Simulation summary

Sn₄SiGe₃ [Pm, no. 6], neutral Ge vacancy (VGe) (next to 1 Si and 3 Sn), 32-atom cell
functional: r2SCAN
remark: doubtful: a label or description may not fit the structure that was computed
mean outward displacement of first-shell atoms from the defect site: -0.500 angstrom
maximum host-atom displacement: 2.289 angstrom